{"compound": "monoclinic MnNi3", "space_group": "C2/m", "method": "DFT (r2SCAN)", "unit-cell volume (8 atoms) [Å³]": 90.56}
{"compound": "monoclinic Hg2Ge2P3As", "space_group": "C2", "method": "hybrid DFT (HSE06)", "unit-cell volume [Å³]": 367.3, "number of atoms in the cell": 16}
{"compound": "Fe3GaSi2", "space_group": "P6/mmm", "method": "DFT (r2SCAN)", "unit-cell volume (Z = 1) [Å³]": 81.00}
{"compound": "malayaite (CaSnSiO5)", "method": "HSEsol", "unit-cell volume (Z = 4) [Å³]": 384.0}